Calculated properties

Formula, Method, Remark, Hole barrier from the lower sheet into the upper [eV]
Mo0.75W0.25S2/HfSe2 van der Waals heterostructure, r²SCAN+rVV10 with HSE06 band edges, this method failed a lab check: barrier for holes, 0.267
GaS/WSSe van der Waals heterostructure, r²SCAN+rVV10 with HSE06 band edges, this method failed a lab check: barrier for holes, 1.590
MoSSe/Bi2Te3 van der Waals heterostructure, r²SCAN+rVV10 with HSE06 band edges, this method failed a lab check: barrier for holes, -0.0407
PtS2/WSe2 van der Waals heterostructure, r²SCAN+rVV10 with HSE06 band edges, this method failed a lab check: barrier for holes, 1.623
WSe2/WSi2N4 van der Waals heterostructure, r²SCAN+rVV10 with HSE06 band edges, this method failed a lab check: barrier for holes, -0.482
InSe/GeI2 van der Waals heterostructure, r²SCAN+rVV10 with HSE06 band edges, this method failed a lab check: barrier for holes, 0.185
WTeSe on PtSSe, r²SCAN+rVV10 with HSE06 band edges, this method failed a lab check: barrier for holes, -0.610
MgBr2/PtO2 van der Waals heterostructure, r²SCAN+rVV10 with HSE06 band edges, this method failed a lab check: barrier for holes, -0.187